Calculated properties

1. rhombohedral Ba3BeO4 (0001) surface (#167): band alignment in G0W0 (on r2SCAN's bands) (remark: about 1.1 eV less on a face of like energy) surface ionisation energy by G0W0 at the most stable face 4.74 eV, surface electron affinity by G0W0 -0.01 eV
2. orthorhombic NaGaTi2O6 (010) surface (#63): band alignment in G0W0 (on r2SCAN's bands) surface ionisation energy by G0W0 at the most stable face 6.82 eV, surface electron affinity by G0W0 at the most stable face 1.43 eV
3. BaBiO(BO3) (Pnma), (101) surface: band alignment in G0W0 (on r2SCAN's bands) surface ionisation energy by G0W0 at the most stable face 7.20 eV, surface electron affinity by G0W0 1.55 eV
4. monoclinic Ga2O3 (010) surface (#9): band alignment in G0W0 (on r2SCAN's bands) surface ionisation energy by G0W0 at the most stable face 10.26 eV, surface electron affinity by G0W0 at the most stable face 5.44 eV [observed: Ga2O3 (C2/m): surface electron affinity 4 eV (approximate)]
5. triclinic Ge3Se5F2 (001) surface (#2): band alignment in G0W0 (on r2SCAN's bands) surface ionisation energy by G0W0 at the most stable face 8.43 eV, surface electron affinity by G0W0 5.56 eV
6. orthorhombic BaSr3(O2)4 (100) surface (#65): band alignment in G0W0 (on r2SCAN's bands) (remark: from the mean of two faces 0.4 eV apart; the crystal distorts in a learned potential) surface ionisation energy by G0W0 at the most stable face 6.63 eV, surface electron affinity by G0W0 at the most stable face 1.12 eV
7. HgGaS2Cl (Pmn21), (010) surface: band alignment in G0W0 (on r2SCAN's bands) surface ionisation energy by G0W0 at the most stable face 8.03 eV, surface electron affinity by G0W0 5.48 eV
8. trigonal Mo2SeS3 (0001) surface (#156): band alignment in G0W0 (on r2SCAN's bands) (remark: from the mean of two unlike faces) surface ionisation energy by G0W0 at the most stable face 5.65 eV, surface electron affinity by G0W0 4.49 eV